First-principles data

r2SCAN predicts that HfZr3N4 [P-6m2] (remark: without LO-TO splitting) has an ω_max(Γ) of 634 cm⁻¹.
r2SCAN predicts that monoclinic Pd₁₃Zr₇ [No. 12] has a bulk modulus (K) of 157 GPa, a shear modulus of 48 GPa and an elastic modulus of 130 GPa.
r2SCAN+rVV10 predicts that tetragonal AsRhZr₄ [No. 97] has a cell volume per atom of 19.5 A^3/atom.
PBE predicts that half-Heusler PtSnTi has a crystallographic density Dx of 9.93 g cm⁻³, an energy relative to the most stable decomposition products of -181 meV per atom and a cohesion energy of 5.49 eV/atom.
PBEsol gives zincblende BeTe (ε_biax = +3.6% in the (110) plane) a crystallographic density Dx of 4.864 g cm⁻³, an average nearest-neighbor distance ⟨dNN⟩ of 2.452 Å, a shortest center-to-vertex distance in the Te coordination polyhedron of 2.452 Å, a longest Te–neighbour distance in the first coordination sphere of 2.499 Å and an out-of-plane strain normal to (110) of -1.524 %. Experimentally, unstrained BeTe (F-43m) has a density of 5.09 g/cm³.
r2SCAN+D4 predicts that orthorhombic AcGeTe₄ [No. 31] (wavelength: 633, thickness: 10) has a minimum principal-axis plasma energy ħω_p,min of 0.26 eV, a reflectance at 633 nm of 35 %, a plasmonic FOM (−Re ε/Im ε) at 633 nm of 0.00, a L* of 69, an a* of -5 and a b* value of -2.
PBEsol+U gives a neutral Li vacancy defect (Vac_Li) (6-fold site) in orthorhombic CrLi₂O₄ [No. 63] (28-atom host supercell) (remark: doubtful: the moment doesn't fit the electron count, so bands are partly filled on this k-mesh) a M_tot per cell of 0.779 Bohr magnetons and a max. atomic spin moment ms of 0.142 Bohr magnetons.
r2SCAN, averaged at 300 K gives orthorhombic P₄Sr₃ [No. 43] an average hole effective mass of 2.001 m_0.
r2SCAN predicts that hexagonal Ca₂Cd₃GeP₂ [No. 194] has a net spin moment of 0.00 μB per atom.
r2SCAN predicts that rhombohedral AlIr₃Y₂ [No. 166] has a crystallographic density Dx of 12.15 g cm⁻³, a cohesion energy of 6.51 eV/atom and a total density of states (TDOS) at EF of 0.476 per eV per atom.
r2SCAN gives ThCr2Si2-type Co₂LaP₂ a crystallographic density Dx of 6.64 g cm⁻³, a cohesion energy of 5.04 eV/atom and a total density of states (TDOS) at EF of 0.485 per eV per atom.
r2SCAN gives hexagonal Al₂Ti₄Zr₃ [No. 194] a maximum on-site magnetic moment of 0.64 Bohr magnetons, a volume magnetization μ0M of 0.10 T and an absolute value of the spin polarization at EF of 14 %.
r2SCAN+rVV10 gives monoclinic Cr₂Se₃ [No. 12] a crystallographic density Dx of 5.55 g cm⁻³, a cohesion energy of 3.91 eV/atom and a total density of states (TDOS) at EF of 0.156 per eV per atom. When it is measured, the density is 5.84 g/cm³ (M (monoclinic, I2/m), X-ray density). When Cr2Se3 (phase not stated) is measured, the cohesive energy is 3.47 eV per atom (heats of formation).
PBEsol gives tetragonal Ag₂BC₂ [No. 139] a frequency of the lowest Γ-point optical mode (negative values denote imaginary frequencies) of 32.18 cm⁻¹.
LAK predicts that hexagonal Hg₂Pb [No. 191] (same cell size and shape as NaHg₂) has a calculated band gap of 0.00 eV.
r2SCAN predicts that U2Co2Al [P4/mbm] has a shear modulus of 33 GPa and an elastic modulus of 90 GPa.
PBE predicts that an isolated sheet of BN has an E_vac − E_CBM of 1.15 eV.
r2SCAN+rVV10 gives hexagonal CuNb₂Se₆Zr [No. 193] a cell volume per atom of 20.7 A^3/atom.
r2SCAN+D4 predicts that trigonal Ge₂Sb₂Te₅ has a crystallographic density Dx of 6.17 g cm⁻³, an energy relative to the most stable decomposition products of 29 meV per atom and a total density of states (TDOS) at EF of 0.05 per eV per atom. As measured, Ge2Sb2Te5 (P-3m1) has a density of 6.441 g/cm³ (trigonal, X-ray density).
r2SCAN predicts that tetragonal OsPtSn₂Ta₂ [No. 115] (spin polarisation off) has a B0 of 189 GPa.
PET-OMat-S+D3(BJ) (machine-learned potential) predicts that orthorhombic GaInN₂(010) surface [No. 26] (5.8 Å thick film) has a surface energy per unit area of 1.62 J/m².
r2SCAN predicts that orthorhombic Ge₂N₃Na [No. 44] has a ΔEf of -0.27 eV/atom.
r2SCAN+rVV10 gives Ca3GeN [Pnma] a crystallographic density Dx of 3.13 g cm⁻³, an energy relative to the most stable decomposition products of -7 meV per atom, a cohesion energy of 4.00 eV/atom and a total density of states (TDOS) at EF of 0.16 per eV per atom.
LDA (VWN) gives cubic Cd₂GeZn [No. 216] a DOS within ~0.2 eV of EF of 0.333 states/eV per atom and an average electron speed at the Fermi level of 9.457 10⁵ m/s.